When Ba2FeCl6 (P21/c) is calculated with r²SCAN+U+rVV10, the energy offset ΔE to the next same-spin valence band is 0.57 eV.
We ran r2SCAN on F6 Ge1 Pu1 (Fm-3m) and found that its energy offset ΔE to the next same-spin valence band is 0.51 eV.
When TlAgMnCl6 (P312) is calculated with r²SCAN+U+rVV10, the energy offset ΔE to the next same-spin valence band is 0.00 eV.